Compound  Symmetry  Method  Remark  Result
RbKS3  Cmc21  DFT (PBEsol)  -  cell volume V 550.9 Å³; number of atoms in the cell 20
Hf2Si  P-62m  r2SCAN+SOC  -  cell volume V (9 atoms) 169.4 Å³; volume per atom 18.82 Å³
Lu2TaNbO8  I-4m2  MACE-MPA-0 (machine-learned potential)  -  cell volume V 344.8 Å³; number of atoms in the cell 24; volume per atom 14.37 Å³
PuOF2  C2/c  r2SCAN+U  -  cell volume V (16 atoms) 259.7 Å³
LaScHfO5  P212121  DFT (r2SCAN)  -  cell volume V 417.6 Å³; number of atoms in the cell 32
Sr2Mg12Zn7  P-6  DFT (r2SCAN)  -  cell volume V 461.6 Å³; number of formula units Z 1
BeZn4S3Te2  R3m  PET-OMat-S (machine-learned potential)  -  cell volume V (hexagonal axes) 677.8 Å³; number of atoms in the cell 30
NiCu  Pmmn  hybrid DFT (HSE06)  doubtful  cell volume V 47.20 Å³; number of atoms in the cell 4
Pd7InGa2  I4/mmm  DFT (r2SCAN)  -  cell volume V 323.6 Å³; number of atoms in the cell 20
Sb2GaP3  P-6m2  MACE-MPA-0 (machine-learned potential)  -  cell volume V (Z = 1) 154.8 Å³; volume per atom 25.79 Å³
Zn2PCl  P3m1  PBEsol+D3(BJ)  -  cell volume V (Z = 1) 82.40 Å³; volume per atom 20.60 Å³
IrPtPd4Ge8  P-1  DFT (r2SCAN)  -  cell volume V 237.5 Å³; number of atoms in the cell 14